Computed values

Task: estimate the r2SCAN result for orthorhombic Y6ZnAl5 [Cmmm, No. 65].
Answer: unit cell volume (24 atoms) 558.7 Å³

Task: estimate the r2SCAN result for Sc2IrCuIn4 [Amm2].
Answer: unit cell volume (16 atoms) 319.5 Å³

Q: What does SCAN+rVV10 give for orthorhombic Ba2Ir2AgRhB4 [C222, No. 21]?
A: The unit cell volume is 348.1 Å³, the number of formula units Z is 2 and the volume per atom is 17.41 Å³.

Q: What does TM give for tetragonal Li4Be2SnGe [P-4m2, No. 115]?
A: The unit cell volume is 104.3 Å³ and the number of formula units Z is 1.

Task: estimate the AM05 result for orthorhombic Sr3SiO [Imma, No. 74].
Answer: unit cell volume (Z = 4) 503.7 Å³

Task: estimate the r²SCAN+SOC result for tetragonal Tl2ZnF4 [I4/mmm, No. 139].
Answer: unit cell volume (14 atoms) 234.0 Å³

Task: estimate the PET-OMat-S (machine-learned potential) result for monoclinic In3AlNP3 [Cm, No. 8].
Answer: unit cell volume (16 atoms) 347.7 Å³

Q: What does AM05 give for pyrite-type SiP2 [Pa-3]?
A: The unit cell volume (Z = 4) is 183.2 Å³.

Q: What does CHGNet 0.3.0 (machine-learned potential) give for In3AlSb4 [Pm]?
A: The unit cell volume is 279.3 Å³ and the number of formula units Z is 1.

Q: What does SevenNet-0 (machine-learned potential) give for rhombohedral LuBiO2 [R-3m, No. 166]?
A: The unit cell volume (hexagonal axes) is 216.4 Å³, the number of formula units Z is 3 and the volume per atom is 18.03 Å³.

Q: What does r2SCAN give for tetragonal Ti2CrGa5 [P4/mmm, No. 123]?
A: The unit cell volume is 120.2 Å³ and the number of atoms in the cell is 8.

Q: What does r²SCAN+rVV10 give for Sc2GeS [I41/amd]?
A: The unit cell volume is 307.7 Å³ and the number of atoms in the cell is 16.

Task: estimate the PBEsol result for orthorhombic dicesium trisulfide (Cs2S3) [Cmc2_1, No. 36].
Answer: unit cell volume (Z = 4) 661.8 Å³ and volume per atom 33.09 Å³

Q: What does MACE-MPA-0 (machine-learned potential) give for rhombohedral TiGa3O6 [R3, No. 146]?
A: The unit cell volume (hexagonal axes) is 308.3 Å³, the number of atoms in the cell is 30 and the volume per atom is 10.28 Å³.

Q: What does optB88-vdW give for monoclinic HfTiCl8 [P2, No. 3]?
A: The unit cell volume is 250.8 Å³, the number of formula units Z is 1 and the volume per atom is 25.08 Å³.

Task: estimate the r2SCAN result for trigonal InGa3Sb4 [P3m1, No. 156].
Answer: unit cell volume 487.8 Å³, number of formula units Z 2 and volume per atom 30.49 Å³

Q: What does MACE-MPA-0 (machine-learned potential) give for tetragonal trisilver phosphate (Ag3PO4) [I-42m, No. 121]?
A: The unit cell volume is 240.8 Å³ and the number of formula units Z is 2.

Task: estimate the r2SCAN result for tetragonal Rh4Zn3Ga [I4/mmm, No. 139].
Answer: unit cell volume (Z = 2) 213.0 Å³ and volume per atom 13.31 Å³

Task: estimate the MACE-MPA-0 (machine-learned potential) result for monoclinic ordered In0.625Al0.375N [Cm, No. 8].
Answer: unit cell volume 439.3 Å³ and number of atoms in the cell 32

Task: estimate the r2SCAN result for tetragonal La3YbCu2O8 [P4mm, No. 99].
Answer: unit cell volume (Z = 1) 191.7 Å³

Task: estimate the PET-MAD-S 1.6 (machine-learned potential) result for tetragonal AlSc4N5 [I4/m, No. 87].
Answer: unit cell volume 214.5 Å³, number of formula units Z 2 and volume per atom 10.73 Å³

Q: What does rev-vdW-DF2 give for orthorhombic ordered NiSCl0.5I0.5 [Pmm2, No. 25]?
A: The unit cell volume is 122.3 Å³ and the number of atoms in the cell is 6.

Task: estimate the LDA result for diamond-cubic Ge [Fd-3m].
Answer: unit cell volume 177.3 Å³ and number of atoms in the cell 8

Q: What does r2SCAN give for tetragonal ordered Hf0.5Ti0.5N [P4/mmm, No. 123]?
A: The unit cell volume is 42.55 Å³ and the number of atoms in the cell is 4.

Q: What does r2SCAN give for SrNiGa3 [Cmcm]?
A: The unit cell volume (Z = 4) is 378.6 Å³.

Q: What does optB88-vdW give for hexagonal SrPdSb [P6_3/mmc, No. 194]?
A: The unit cell volume (6 atoms) is 164.8 Å³.

Q: What does r2SCAN give for tetragonal FeCo5Ga2 [P4/mmm, No. 123]?
A: The unit cell volume is 92.00 Å³ and the number of formula units Z is 1.

Task: estimate the optPBE-vdW result for orthorhombic Ti2VSi2Ge [Cmmm, No. 65].
Answer: unit cell volume (12 atoms) 177.2 Å³

Task: estimate the MACE-MPA-0+D3(BJ) (machine-learned potential) result for orthorhombic CdBe4STe4 [Imm2, No. 44].
Answer: unit cell volume (Z = 2) 450.8 Å³ and volume per atom 22.54 Å³

Task: estimate the optB88-vdW result for SrCaTe2 [R3m].
Answer: unit cell volume (hexagonal axes) 423.4 Å³, number of formula units Z 3 and volume per atom 35.28 Å³

Q: What does PBE+D3 give for monoclinic CsBiGeS4 [P2_1/c, No. 14]?
A: The unit cell volume (Z = 4) is 788.2 Å³.

Q: What does rVV10 give for trigonal ordered AlSe0.5S0.5 [P3m1, No. 156]?
A: The unit cell volume is 191.4 Å³, the number of atoms in the cell is 8 and the volume per atom is 23.92 Å³.